Computed values

Q: What does r²SCAN+rVV10 give for Cl6LiNp in R-3?
A: The minimum neptunium–chlorine bond distance d_min is 2.52 Å and the minimum lithium–chlorine bond distance d_min is 2.57 Å.

Task: estimate the r²SCAN+U+rVV10 result for Cs3I5Mn in I4/mcm.
Answer: ∂Eg/∂p -140 meV/GPa, computed change in band gap per unit volumetric strain 1.60 eV, computed derivative of the smallest direct gap with respect to ln V 1.60 eV, d(log moment)/d(log volume) 0.00 and bulk modulus 11.4 GPa

Task: estimate the r²SCAN+rVV10 result for Ca4AgN in Cmcm.
Answer: Ag 4d orbital occupancy per atom 9.9, silver 4d band centre (filled states only, Fermi level at zero) -4.74 eV, N 2p orbital occupancy per atom 4.9 and nitrogen 2p band centre (filled states only, Fermi level at zero) -2.57 eV

Q: What does r²SCAN+rVV10 give for Ag3S3SeV in R3m?
A: The rms atomic displacement of silver per Cartesian direction at 298 K is 0.196 Å, the rms atomic displacement of vanadium per Cartesian direction at 298 K is 0.120 Å, the rms atomic displacement of selenium per Cartesian direction at 298 K is 0.160 Å and the rms atomic displacement of sulfur per Cartesian direction at 298 K is 0.155 Å.

Q: What does r²SCAN+rVV10 give for rhombohedral KTbS2(10-11) with a monoclinic copper germanium sulfide (010) overlayer?
A: The work of interfacial separation is 0.505 J/m^2, the shortest film–substrate distance is 2.24 Å and the dipole potential step across the interface is 1.97 eV.

Task: estimate the r²SCAN with HSE06's shift result for amorphous indium zinc oxide (In0.53Zn0.47O1.265) (remark: a learned potential made the glass).
Answer: refractive index (633 nm) 2.164

Q: What does HSE06 hybrid DFT give for Ba3Ge3Pb2SbSr3 in C2 (-2% biaxial strain parallel to (010))?
A: The computed band gap is 0.00 eV.

Q: What does r²SCAN+rVV10 give for As2K2V in Ibam?
A: The average phonon frequency of the K atoms is 110 cm⁻¹, the average phonon frequency of the V atoms is 244 cm⁻¹ and the average phonon frequency of the As atoms is 134 cm⁻¹.

Task: estimate the r2SCAN meta-GGA result for SrMgPd4Sb2 in R-3m (remark: metallic, and in good metals electrons carry most of the heat).
Answer: ratio of bulk modulus to shear modulus 3.00, longitudinal sound velocity 3.75 km/s, transverse sound velocity 1.80 km/s, average elastic wave velocity vm 2.03 km/s, θD 221 K and minimum lattice thermal conductivity 0.55 W/m·K

Task: estimate the r²SCAN+U+rVV10 result for cubic AgCl6Cs2Fe.
Answer: principal EFG component Vzz at the Cs site -0.05 ×10²¹ V/m², ηQ(Cs) 0.00, unsigned quadrupole coupling constant (QCC) of Cs 0.0042 MHz, highest Cs NQR frequency 0.0009 MHz, principal EFG component Vzz at the Ag site -0.108 ×10²¹ V/m² and ηQ(Ag) 0.00

Q: What does r²SCAN+rVV10 shifted to the HSE06 gap give for Na(BF4)2 in C2/m?
A: The long-wavelength index of refraction is 1.48, the high-frequency dielectric constant is 2.19, the refractive index at a wavelength of 589 nm is 1.57, the long-wavelength birefringence is 0.423, the birefringence at 589 nm is 0.613 and the absorption threshold for vertical transitions at α = 1 μm⁻¹ is 2.95 eV.

Task: estimate the r2SCAN meta-GGA result for GePSc2 in Cmcm.
Answer: MFP below which phonons contribute 50% of κ_lat at 300 K (r²SCAN, BTE) 27.6 nm and four-phonon scattering rate of heat-carrying phonons normalized to their total rate at 300 K (Boltzmann equation, r2SCAN functional) 10.3 %

Task: estimate the HSE06 + spin-orbit coupling result for CB electrons in AlCaF6In in P312.
Answer: maximum power factor divided by relaxation time at 300 K 12 ×10¹⁰ W/(m K² s), maximum power factor divided by relaxation time at 600 K 27 ×10¹⁰ W/(m K² s) and maximum power factor divided by relaxation time at 900 K 39 ×10¹⁰ W/(m K² s)

Task: estimate the r²SCAN+U+rVV10 result for MnPdCl6 in P-31m.
Answer: Mn 3d orbital occupancy per atom 5.2, band center ε_3d − E_VBM of occupied Mn states -2.65 eV, Pd 4d orbital occupancy per atom 8.3, band center ε_4d − E_VBM of occupied Pd states -4.19 eV, Cl 3p orbital occupancy per atom 5.4 and band center ε_3p − E_VBM of occupied Cl states -2.34 eV

Task: estimate the r2SCAN meta-GGA result for Ag6O8Te in R-3.
Answer: O 2p orbital occupancy per atom 4.8 and band center ε_2p − E_VBM of occupied O states -4.31 eV

Q: What does r2SCAN meta-GGA give for CrLi4O12Te2V in P1?
A: The principal EFG component Vzz at the Cr site is 1.89 ×10²¹ V/m², the ηQ(Cr) is 0.48, the unsigned quadrupole coupling constant (QCC) of Cr is 6.87 MHz, the highest Cr NQR frequency is 3.56 MHz, the principal EFG component Vzz at the V site is -2.82 ×10²¹ V/m² and the ηQ(V) is 0.27.

Q: What does r2SCAN meta-GGA give for O4SrTe in Pbcn?
A: The average phonon frequency of the Sr atoms is 130 cm⁻¹, the average phonon frequency of the Te atoms is 251 cm⁻¹ and the average phonon frequency of the O atoms is 448 cm⁻¹.

Task: estimate the r2SCAN meta-GGA result for Ni9TiV2 in P4/mmm.
Answer: maximum integrated spin magnetization within an atomic sphere 1.13 μB

Q: What does r²SCAN+U give for Ba2FeInO5 in Cmc21 (for T = 300 K)?
A: The median group velocity vg of the heat carriers in the most thermally resistive direction is 2.1 km/s and the median lifetime of heat-carrying phonons along the direction of lowest thermal conductivity is 15 ps.

Task: estimate the HSE06+D3 result for a sheet of InSb5Te9 in Cm (1 layer).
Answer: cleavage energy 0.25 J/m^2

Task: estimate the r2SCAN meta-GGA result for HfPt2Si in Cmcm.
Answer: electronic density of states at the Fermi level N(EF) 0.34 per eV per atom

Q: What does r²SCAN+rVV10 give for Ag3SbSe4 in Pmn21 (remark: without LO-TO splitting)?
A: The top zone-centre optical mode is 244 cm⁻¹.

Task: estimate the DFT (PBEsol) result for InS3Sc in P2/m.
Answer: volume 26.7 A^3/atom

Task: estimate the DFT (PBEsol) result for EuSnSeTe in I-4m2.
Answer: calculated density 6.680 g/cm^3, average nearest-neighbor distance 2.998 Å, a 6.196 Å, lattice parameter c 12.36 Å and average distance from the Eu site to its 6 nearest neighbors 3.098 Å

Q: What does DFT-LDA give for CdSe in R-3m (cell parameters taken from CdTe)?
A: The computed minimum direct energy gap is 0.606 eV.
As measured, unstrained CdSe (P63mc) has a band gap of 1.7 eV (bulk).

Task: estimate the r2SCAN meta-GGA result for AgF6InSr in P42nm.
Answer: computed smallest valence-to-conduction band separation at the same k-point 2.75 eV

Q: What does r2SCAN meta-GGA give for Ca2LaBiO6 in R-3?
A: The E_hull is 71 meV/atom, the atomisation energy per atom is 5.32 eV atom⁻¹, the calculated density is 5.65 g/cm^3 and the formation energy with SOC is -2.530 eV atom⁻¹.

Task: estimate the r2SCAN meta-GGA result for Sc2Zr3 in R-3m.
Answer: color coordinate L* 78, redness (a*) 2, yellowness (b*) 3 and C* 4

Q: What does r2SCAN meta-GGA give for CaMg3Rh4 in P4/mmm?
A: The plasma energy is 5.85 eV, the RMS Fermi velocity is 6.57 ×10⁵ m/s, the interconnect figure of merit ρλ is 9.78 ×10⁻¹⁶ Ω m², the lowest free-carrier plasma energy is 5.80 eV, the plasma frequency along the direction where it is highest is 5.87 eV and the resistivity–mean free path product along the best axis is 9.58 ×10⁻¹⁶ Ω m².

Task: estimate the r²SCAN+rVV10 result for BCl18Rb4Zr6 in C2/m.
Answer: saturation magnetization 0.015 T

Q: What does r2SCAN meta-GGA give for Gd7YO12 in I212121?
A: The E_hull is 1 meV/atom, the atomisation energy per atom is 7.06 eV atom⁻¹ and the calculated density is 7.33 g/cm^3.

Q: What does r2SCAN meta-GGA give for La2P4Si in P21/m?
A: The C46 is -3.5 GPa.